DFT results

- CoRhAg₂Te₈ (C2/m, monoclinic): HSE06 calculated bandgap 0.00 eV
- Cs₅SbSe₄Br₂ (Amm2, orthorhombic), Sb-121 Mossbauer data: r2SCAN+rVV10 antimony isomer shift referenced to InSb 1.85 mm/s, Sb quadrupole interaction eQV_zz -1.00 mm/s, main component Vzz of the EFG tensor at Sb 2.29 ×10²¹ V/m², asymmetry parameter of the electric field gradient at Sb 0.32
- CsAlO2 (Fd-3m): r2SCAN0 ε_inf 2.92, lowest Γ-point optical vibrational wavenumber 76 cm^-1, maximum zone-center phonon frequency with LO-TO splitting 947 cm^-1
- Au₃Zn₂In₂ (C2/m, monoclinic): r2SCAN gold 5d occupation number per atom 9.7, mean energy of the filled gold 5d states measured from the Fermi level -5.24 eV, zinc 3d occupation number per atom 10, mean energy of the filled zinc 3d states measured from the Fermi level -7.87 eV, indium 5s occupation number per atom 1.3, mean energy of the filled indium 5s states measured from the Fermi level -5.89 eV